Calculated properties

Q: What does r2SCAN give for Li2CaHfF8 [I-4] (at 300 K)?
A: The upper cut-off frequency enclosing 50% of the integrated spectral thermal conductivity κ(ω) is 48 cm⁻¹ and the upper cut-off frequency enclosing 90% of the integrated spectral thermal conductivity κ(ω) is 163 cm⁻¹.

Task: estimate the r2SCAN result for Zr2Ni2AlSb (zirconium nickel aluminum antimonide) [I-42d] (at 300 K).
Answer: upper cut-off frequency enclosing 50% of the integrated spectral thermal conductivity κ(ω) 75 cm⁻¹ and upper cut-off frequency enclosing 90% of the integrated spectral thermal conductivity κ(ω) 156 cm⁻¹

Q: What does r2SCAN give for AlIrF6 (aluminum iridium fluoride) [R-3] (at 300 K)?
A: The upper cut-off frequency enclosing 50% of the integrated spectral thermal conductivity κ(ω) is 65 cm⁻¹ and the upper cut-off frequency enclosing 90% of the integrated spectral thermal conductivity κ(ω) is 187 cm⁻¹.

Task: estimate the r2SCAN result for CuZn2GaS4 (copper zinc gallium sulfide) [I-42m] (at 300 K).
Answer: upper cut-off frequency enclosing 50% of the integrated spectral thermal conductivity κ(ω) 43 cm⁻¹ and upper cut-off frequency enclosing 90% of the integrated spectral thermal conductivity κ(ω) 78 cm⁻¹

Task: estimate the r2SCAN result for NaZr2(AsO4)3 [R-3c] (at 300 K).
Answer: upper cut-off frequency enclosing 50% of the integrated spectral thermal conductivity κ(ω) 54 cm⁻¹ and upper cut-off frequency enclosing 90% of the integrated spectral thermal conductivity κ(ω) 231 cm⁻¹

Task: estimate the r2SCAN result for Ti3AlC4 (titanium aluminum carbide) [Pm-3m] (at 600 K).
Answer: upper cut-off frequency enclosing 50% of the integrated spectral thermal conductivity κ(ω) 161 cm⁻¹ and upper cut-off frequency enclosing 90% of the integrated spectral thermal conductivity κ(ω) 415 cm⁻¹

Q: What does r²SCAN+rVV10 give for MgS4Sb2 [C2/m] (at 300 K)?
A: The upper cut-off frequency enclosing 50% of the integrated spectral thermal conductivity κ(ω) is 42 cm⁻¹ and the upper cut-off frequency enclosing 90% of the integrated spectral thermal conductivity κ(ω) is 137 cm⁻¹.

Q: What does r²SCAN+rVV10 give for BaSr2S3 (barium strontium sulfide) [P-3m1] (at 600 K)?
A: The upper cut-off frequency enclosing 50% of the integrated spectral thermal conductivity κ(ω) is 50 cm⁻¹ and the upper cut-off frequency enclosing 90% of the integrated spectral thermal conductivity κ(ω) is 122 cm⁻¹.